Simulation summary

| Crystal | Space group | Functional | Result |
|---|---|---|---|
| tetragonal CaLa2GeN | P4/mmm, No. 123 | DFT-r2SCAN | conventional cell volume (5 atoms) 121.5 Å³; volume per atom 24.29 Å³ |
| Rb3LuBrCl5 | P1 | PET-MAD-S 1.6 (machine-learned potential) | unit cell volume 352.6 Å³; number of atoms in the cell 10 |